DFT results

At the HSEsol level, Ba4Lu3HO7I2 (space group I4mm) shows a conventional cell volume (34 atoms) of 683.7 Å³.

At the r2SCAN+rVV10 level, AgTiIO6 (space group P312) shows a conventional cell volume of 115.6 Å³ and a number of atoms in the cell of 9.

At the r2SCAN+rVV10 level, MgAgAs-type ErPdSb shows a conventional cell volume of 273.4 Å³, a number of formula units Z of 4 and a volume per atom of 22.78 Å³.

According to PBE+U, Mo4Cr2TlO17 (space group P-3m1) has a conventional cell volume (24 atoms) of 376.3 Å³.

According to PET-OMat-S (machine-learned potential), In3AlAs4 (space group R-3m) has a conventional cell volume (hexagonal axes) of 539.3 Å³, a number of atoms in the cell of 24 and a volume per atom of 22.47 Å³.

At the r2SCAN+rVV10 level, Cu2PdGa (space group P4/mmm) shows a conventional cell volume of 51.36 Å³ and a number of atoms in the cell of 4.

At the DFT-HSE06 level, Pd4S (space group P-42_1c) shows a conventional cell volume (10 atoms) of 148.1 Å³.

At the PET-OMat-S (machine-learned potential) level, MgZnGe2P4 (space group I-4) shows a conventional cell volume of 344.5 Å³ and a number of formula units Z of 2.